Calculated properties

With r2SCAN, we obtain for CuCr4GeS8 (F-43m) (at 300 K) a cubic force at classical thermal amplitudes (% of harmonic) of 16, a percentage of the inverse lifetime of heat-carrying phonons due to four-phonon collisions of 5 and a coherences' conductivity κ_C as a percentage of total lattice thermal conductivity of 3. Calculations on the F_Te defect in defect chalcopyrite Al2CdTe4 (#82) with r2SCAN+rVV10 with HSE06 band edges yield a ZPL position for electron capture by a center of charge 0 of 1.45 eV, a reorganization energy for electron capture by the q = 0 defect of 0.75 eV, a mean phonon energy of the q → q − 1 electron-capture transition with q = 0 of 21 meV, a lower bound on the Huang–Rhys factor S for electron capture in charge state 0 of 35.7, a classical NMP barrier (e⁻ capture, initial charge state 0) of 0.17 eV and an E_em (radiative e⁻ capture, initial charge 0) of 0.71 eV. With r2SCAN+rVV10, we obtain for a CuS2(100) (Pa-3)/LaOCl(001) (P4/nmm) junction (remark: this method failed a lab check: work of separation) a work of separation per unit area of 0.530 J m⁻². Calculations on Rh(001) on a β-gallia-structured Al2O3(100) substrate with r2SCAN+rVV10 with HSE06 band edges yield a Schottky barrier Φ_n of 2.92 eV. With r2SCAN, we obtain for Cs3RbAu4 (Pmmm) a shortest Rb–Au bond length of 3.58 Å and a shortest Cs–Au bond length of 3.65 Å. With r2SCAN+rVV10 with HSE06 band edges, we obtain for Fm-3m BaF2(111) on P63/mmc LaSeF(10-12), fit 2 a hole barrier from BaF2 into LaSeF of -5.02 eV and an electron barrier from LaSeF into BaF2 of 1.37 eV. Calculations on Ca(VO)2(PO4)2·4H2O (P1) with r2SCAN+U yield an elastic stiffness C45 of -0.2 GPa, an elastic stiffness C46 of -2.9 GPa and an elastic stiffness C56 of -1.4 GPa. With r2SCAN, we obtain for Hf3IrSi3 (#12) a lightness (L*) of 74, an a* of 0.00, a color parameter b* of 1 and a CIELAB chroma of 1. With r2SCAN, we obtain for B4FeMn (#65) a density ρ of 5.15 g/cm^3, an energy relative to competing phases of 157 meV per atom, a cohesive energy of the solid of 5.56 eV/atom and a density of states at the Fermi energy of 0.12 per eV per atom. Calculations on AlCMo2 MAX phase with r2SCAN yield a shortest Mo–C bond length of 2.11 Å and a shortest Mo–Al bond length of 2.77 Å. With HSE06, we obtain for the N_S defect in GeIn2S4 (#62) (crystallographic site 4c, frac. coords. [0.09, 0.25, 0.45]) a (+/-) thermodynamic transition level above the valence band edge of 0.50 eV and a (+/-) thermodynamic transition level below the conduction band edge of 0.79 eV. With HSE06, we obtain for the Ag_Cd-Cl_Te associate in cubic CdTe (remark: shallow levels aren't counted) a sole stable charge state q of 0 e. With HSE06, we obtain for the Cd_i⁰ defect in CdCl3Fr (#221) (supercell of 40 atoms) a computed max. energy gap near E_F of 2.934 eV and a computed E_LUMO − E_HOMO of 0.000 eV. When CoSb3 (Im-3) is measured, the band gap is 0.04 eV (from Shubnikov-de Haas data, p-type). With DD-r2SCANH, we obtain for CoSb3 (Im-3) (on the r2SCAN structure) (remark: without spin–orbit coupling, which may invert its bands) a computed bandgap energy of 0.58 eV. With TM, we obtain for GaIr3V2 (#123) a computed bandgap energy of 0.00 eV. With HSE06, we obtain for HfNa2Se6Y2 (#12) a computed E_g^dir of 2.80 eV, a computed electronic band gap E_g with SOC included of 2.11 eV and a computed smallest same-k valence-to-conduction gap with SOC of 2.76 eV. Calculations on beta-Sr2SiO4 (P21/c) (at 600 K) with r2SCAN yield a cubic force at classical thermal amplitudes (% of harmonic) of 21, a percentage of the inverse lifetime of heat-carrying phonons due to four-phonon collisions of 20 and a coherences' conductivity κ_C as a percentage of total lattice thermal conductivity of 46. With HSE06, we obtain for Br4K (#2) a computed E_g^dir of 2.73 eV and a computed electronic band gap E_g with SOC included of 2.62 eV. Calculations on Hf2PdSi2 (P4/mbm) with r2SCAN yield a Fermi-level density of states g(E_F) in the presence of SOC of 0.35 per eV per atom. Calculations on Fe2Rh4SnPb (Cmmm) with HSE06 yield a computed bandgap energy of 0.00 eV. With r2SCAN, we obtain for CuPt3Sn (#15) (remark: metallic, and in good metals electrons carry most of the heat) a B/G of 3.93, a longitudinal elastic wave velocity (v_l) of 4.07 km/s, a transverse elastic wave velocity v_t of 1.77 km/s, a Debye-averaged speed of sound of 2.00 km/s, a Debye temperature θ_D of 239 K and a minimum phonon thermal conductivity of 0.68 W/m-K. Calculations on Al2In3P4Sb (#44) (ε_[100] = -0.8%, uniaxial) with SevenNet-0 (machine-learned potential) yield a lowest q = 0 optical phonon frequency ν_opt (minus sign if imaginary) of 43.46 cm-1. With r2SCAN, we obtain for Ga(SO4)(OH) (C2/c) a density ρ of 3.74 g/cm^3. Calculations on CaF7TlZr (#63) with r2SCAN yield a Tl 6s orbital occupancy per atom of 1.9, a VBM-referenced center of mass of the occupied Tl 6s partial DOS of -1.24 eV, a Tl 6p orbital occupancy per atom of 0.3, a VBM-referenced center of mass of the occupied Tl 6p partial DOS of -2.47 eV, a Zr 4d orbital occupancy per atom of 1.5 and a VBM-referenced center of mass of the occupied Zr 4d partial DOS of -3.43 eV.